{"compound": "SnZnSi4O10", "space_group": "P4/ncc", "method": "r²SCAN", "r2SCAN gap without SOC [eV]": 3.36}
{"compound": "FeK2GeTe4", "space_group": "I-42m", "system": "+0.5% [001] uniaxial strain", "method": "r2SCAN+rVV10", "magnetic moment per atom [μB per atom]": 0.5}
{"compound": "CaO2", "space_group": "C2/c", "system": "F_O, chemical potentials set by the host's decomposition products", "method": "r2SCAN with HSE06 band edges", "defect formation energy of the +1 charge state for EF at the valence band edge [eV]": 0.60, "defect formation energy of the 0 charge state for EF at the valence band edge [eV]": 0.86, "defect formation energy of the -1 charge state for EF at the valence band edge [eV]": 2.80}
{"compound": "Sc2ZnO4", "space_group": "Fd-3m", "system": "(310) facet", "method": "r²SCAN", "surface energy γ [J m-2]": 1.5}